Computed values

| Crystal | Symmetry | Method | Remark | Magnetic moment per atom [μB/atom] |
|---|---|---|---|---|
| monoclinic MgZr4N5 | C2/m | DFT (r2SCAN) | - | 0.00 |
| Cu2TiTa3O11 | Cc | r²SCAN+U | the magnetic order is undecided | 0.06 |
| ZrCoCuIn | F-43m | DFT (r2SCAN) | - | 0.00 |
| tetragonal CrPt4CoP | P4/mmm | r²SCAN+rVV10 | - | 0.75 |
| VCr2Cu | Cmme | DFT (r2SCAN) | - | 0.00 |
| cubic Hf6AuGa | Pm-3 | DFT (r2SCAN) | - | 0.05 |
| triclinic Ag2PdAuBr6 | P1 | r²SCAN+rVV10 | - | 0.00 |
| rhombohedral NaNi2RuO6 | R3 | r²SCAN+U | - | 0.10 |